DFT results

* Fe2Sr2O5 in Fmmm, no. 69: r2SCAN+U nearest-neighbour bond length d(Fe–O) 1.87 Å, nearest-neighbour bond length d(Sr–O) 2.39 Å
* C13H15CdI2N5 in P-1, no. 2: r2SCAN+rVV10 nearest-neighbour bond length d(C–H) 1.08 Å, N–N nearest-neighbor distance 1.30 Å, nearest-neighbour bond length d(C–N) 1.33 Å, C–C nearest-neighbor distance 1.36 Å, nearest-neighbour bond length d(Cd–N) 2.25 Å, nearest-neighbour bond length d(Cd–I) 2.73 Å